Computed values

r2SCAN+U run on CoLa4LiO8 [No. 12] finished: volume of the unit cell (28 atoms) = 361.5 Å³
HSEsol run on Ba2AlTaO6 (barium aluminum tantalate) [No. 225] finished: volume of the unit cell = 492.8 Å³, number of formula units Z = 4
HSEsol run on Ba4In2Mg5P8 [No. 70] finished: volume of the unit cell (152 atoms) = 3698 Å³
PBEsol run on Ag2LiS3SeV [No. 8] finished: volume of the unit cell (16 atoms) = 409.2 Å³
r²SCAN run on Mg2ZnAl3Sb3Te3 [Cm] finished: volume of the unit cell = 733.7 Å³, number of atoms in the cell = 24
MACE-MPA-0+D3(BJ) (machine-learned potential) run on BiO5SbSi [No. 8] finished: volume of the unit cell = 445.0 Å³, number of formula units Z = 4
MACE-MPA-0 (machine-learned potential) run on ordered Cd0.2Mg0.8S0.8Te0.2 [No. 160] finished: volume of the unit cell (hexagonal axes, 30 atoms) = 778.6 Å³
PBEsol run on Ba5B3O9F [Cm] finished: volume of the unit cell (Z = 2) = 611.6 Å³
r²SCAN run on N2SiTi3 [No. 194] finished: volume of the unit cell (Z = 2) = 135.6 Å³, volume per atom = 11.30 Å³
r2SCAN+rVV10 run on GaHfSe3 [No. 160] finished: volume of the unit cell (hexagonal axes, 15 atoms) = 359.1 Å³
PET-MAD-S 1.6 (machine-learned potential) run on A15 triniobium aluminide finished: volume of the unit cell = 140.1 Å³, number of atoms in the cell = 8
PET-OMat-S (machine-learned potential) run on HgPbSSe [No. 160] finished: volume of the unit cell (hexagonal axes, Z = 3) = 397.7 Å³
PBEsol run on NbSi8Ti2Zr [No. 38] finished: volume of the unit cell (Z = 2) = 352.3 Å³, volume per atom = 14.68 Å³
r²SCAN run on CuHf2O5 [No. 14] finished: volume of the unit cell = 718.1 Å³, number of atoms in the cell = 64
RPBE run on Ge2NbSb [No. 160] finished: volume of the unit cell (hexagonal axes) = 259.9 Å³, number of formula units Z = 3
MACE-MPA-0 (machine-learned potential) run on Mn3SnAs [R-3m] (remark: not the ground state; doubtful: it relaxed to a cell whose proportions differ from the given one's by over 8%) finished: volume of the unit cell (hexagonal axes) = 288.1 Å³, number of atoms in the cell = 15